Within r²SCAN+SOC, trigonal CsRbZrF6 in P-31c is found to have an energy separation of the spin-split valence bands of 0.00 meV, a linear spin-splitting coefficient for holes of 0.00 eV Å, a conduction-band spin splitting Δ_c of 0.00 meV and a conduction-band spin-splitting constant α of 0.00 eV Å. Within r²SCAN+SOC, Rb2PoCl4 in I4/mmm is found to have an energy separation of the spin-split valence bands of 0.00 meV, a linear spin-splitting coefficient for holes of 0.00 eV Å, a conduction-band spin splitting Δ_c of 0.00 meV and a conduction-band spin-splitting constant α of 0.00 eV Å. Within r²SCAN+SOC, cubic K3BiTe3 in P2_13 is found to have an energy separation of the spin-split valence bands of 0.00 meV, a conduction-band spin splitting Δ_c of 0.00 meV and a conduction-band spin-splitting constant α of 0.09 eV Å. cubic LiNbRuSn in F-43m was studied in r²SCAN+SOC, where its energy separation of the spin-split valence bands equals 0.00 meV, its conduction-band spin splitting Δ_c equals 0.00 meV and its conduction-band spin-splitting constant α equals 0.06 eV Å. Within r²SCAN+SOC, monoclinic PtSeS in C2/m is found to have an energy separation of the spin-split valence bands of 0.00 meV, a linear spin-splitting coefficient for holes of 0.00 eV Å, a conduction-band spin splitting Δ_c of 0.00 meV and a conduction-band spin-splitting constant α of 0.00 eV Å. Within r²SCAN+SOC, monoclinic C17H18O2 in P2_1 is found to have an energy separation of the spin-split valence bands of 0.00 meV and a conduction-band spin splitting Δ_c of 0.00 meV. monoclinic Sr2ZnF6 in P2_1/c was studied in r²SCAN+SOC, where its energy separation of the spin-split valence bands equals 0.00 meV, its linear spin-splitting coefficient for holes equals 0.00 eV Å, its conduction-band spin splitting Δ_c equals 0.00 meV and its conduction-band spin-splitting constant α equals 0.00 eV Å. triclinic YCuMo2O8 in P1 was studied in r²SCAN+SOC, where its energy separation of the spin-split valence bands equals 0.00 meV and its conduction-band spin splitting Δ_c equals 5 meV. Within r²SCAN+SOC, monoclinic C6H4ClN3O4 in P2_1 is found to have an energy separation of the spin-split valence bands of 1 meV and a conduction-band spin splitting Δ_c of 0.00 meV. BaAu2SiSe3S in P1 was studied in r²SCAN+SOC, where its energy separation of the spin-split valence bands equals 17 meV, its linear spin-splitting coefficient for holes equals 0.30 eV Å, its conduction-band spin splitting Δ_c equals 0.00 meV and its conduction-band spin-splitting constant α equals 0.20 eV Å. Within r²SCAN+SOC, AuGeP in R3m is found to have an energy separation of the spin-split valence bands of 0.00 meV and a conduction-band spin splitting Δ_c of 5 meV. Within r²SCAN+SOC, tetragonal CsRbOsO4 in I-4 is found to have an energy separation of the spin-split valence bands of 25 meV, a conduction-band spin splitting Δ_c of 58 meV and a conduction-band spin-splitting constant α of 0.18 eV Å. monoclinic C8H14N2O7S2 in P2/c was studied in r²SCAN+SOC, where its energy separation of the spin-split valence bands equals 0.00 meV, its linear spin-splitting coefficient for holes equals 0.00 eV Å, its conduction-band spin splitting Δ_c equals 0.00 meV and its conduction-band spin-splitting constant α equals 0.00 eV Å. Within r²SCAN+SOC, orthorhombic GeSbS in Pnna is found to have an energy separation of the spin-split valence bands of 0.00 meV, a linear spin-splitting coefficient for holes of 0.00 eV Å, a conduction-band spin splitting Δ_c of 0.00 meV and a conduction-band spin-splitting constant α of 0.00 eV Å. tetragonal Cs3PdCl5 in P4/mbm was studied in r²SCAN+SOC, where its energy separation of the spin-split valence bands equals 0.00 meV, its linear spin-splitting coefficient for holes equals 0.00 eV Å, its conduction-band spin splitting Δ_c equals 0.00 meV and its conduction-band spin-splitting constant α equals 0.00 eV Å. orthorhombic Mg2SiTe4 in Pnma was studied in r²SCAN+SOC, where its energy separation of the spin-split valence bands equals 0.00 meV, its linear spin-splitting coefficient for holes equals 0.00 eV Å, its conduction-band spin splitting Δ_c equals 0.00 meV and its conduction-band spin-splitting constant α equals 0.00 eV Å. Pb2Pd(SeO3)2Cl2 in P21/c was studied in r²SCAN+SOC, where its energy separation of the spin-split valence bands equals 0.00 meV, its linear spin-splitting coefficient for holes equals 0.00 eV Å, its conduction-band spin splitting Δ_c equals 0.00 meV and its conduction-band spin-splitting constant α equals 0.00 eV Å. Within r²SCAN+SOC, BaAl2(CO3)2(OH)4·3H2O in P-1 is found to have an energy separation of the spin-split valence bands of 0.00 meV, a linear spin-splitting coefficient for holes of 0.00 eV Å, a conduction-band spin splitting Δ_c of 0.00 meV and a conduction-band spin-splitting constant α of 0.00 eV Å. orthorhombic K2PtS2 in Immm was studied in r²SCAN+SOC, where its energy separation of the spin-split valence bands equals 0.00 meV, its linear spin-splitting coefficient for holes equals 0.00 eV Å, its conduction-band spin splitting Δ_c equals 0.00 meV and its conduction-band spin-splitting constant α equals 0.00 eV Å. CsTlTeF6 in P3 was studied in r²SCAN+SOC, where its energy separation of the spin-split valence bands equals 0.00 meV and its conduction-band spin splitting Δ_c equals 150 meV. Within r²SCAN+SOC, orthorhombic Rb2NaAgSe2 in Ibam is found to have an energy separation of the spin-split valence bands of 0.00 meV, a linear spin-splitting coefficient for holes of 0.00 eV Å, a conduction-band spin splitting Δ_c of 0.00 meV and a conduction-band spin-splitting constant α of 0.00 eV Å. Within r²SCAN+SOC, monoclinic C14H12N2O6Zn in C2/c is found to have an energy separation of the spin-split valence bands of 0.00 meV, a linear spin-splitting coefficient for holes of 0.00 eV Å, a conduction-band spin splitting Δ_c of 0.00 meV and a conduction-band spin-splitting constant α of 0.00 eV Å. K2Sc2TeS6 in C2/m was studied in r²SCAN+SOC, where its energy separation of the spin-split valence bands equals 0.00 meV, its linear spin-splitting coefficient for holes equals 0.00 eV Å, its conduction-band spin splitting Δ_c equals 0.00 meV and its conduction-band spin-splitting constant α equals 0.00 eV Å. monoclinic KYGeSe3 in P2_1/m was studied in r²SCAN+SOC, where its energy separation of the spin-split valence bands equals 0.00 meV, its linear spin-splitting coefficient for holes equals 0.00 eV Å, its conduction-band spin splitting Δ_c equals 0.00 meV and its conduction-band spin-splitting constant α equals 0.00 eV Å.